{"formula": "Sr₃Ga₃SbSi₂O₁₄", "sg": "P321", "case": "electron transport", "xc": "r2SCAN + spin-orbit coupling", "thermopower at 900 K for a doping level of 1e+18 cm⁻³ [uV/K]": -533, "thermopower at 900 K for a doping level of 1e+19 cm⁻³ [uV/K]": -336, "thermopower at 900 K for a doping level of 1e+20 cm⁻³ [uV/K]": -155}
{"formula": "NiMn₂O₄", "sg": "Fdd2", "xc": "r2SCAN+U", "⟨V_Bader⟩(Ni) [Å³]": 10.9, "⟨V_Bader⟩(Mn) [Å³]": 7.9, "⟨V_Bader⟩(O) [Å³]": 12.2}